Computed values

[r²SCAN+rVV10] AlPoBr [#14], at T = 300 K: κL,a = 0.49 W/(m K), κL along b = 1.6 W/(m K), c-axis phonon thermal conductivity kph = 1.1 W/(m K)
[r²SCAN] ordered Sc2Se2.5S0.5 [#12], at T = 600 K: κL,a = 1.6 W/(m K), κL along b = 2.7 W/(m K), c-axis phonon thermal conductivity kph = 1.1 W/(m K)
[r²SCAN] GaCa2SbO6 [#14], at T = 300 K: κL,a = 6.5 W/(m K), κL along b = 6.1 W/(m K), c-axis phonon thermal conductivity kph = 7.0 W/(m K)
[r²SCAN+U] TiNiZnO4 [#74], at T = 600 K: κph = 5.6 W/(m K), lattice thermal conductivity κl in the absence of isotopic disorder = 5.6 W/(m K), lattice thermal conductivity at a grain size of 100 nm = 4.1 W/(m K), lattice component of thermal diffusivity = 1.5 mm²/s, ρc_v = 3.63 MJ/(m³ K), anharmonic linewidth/frequency (heat-capacity-weighted, %) = 7.7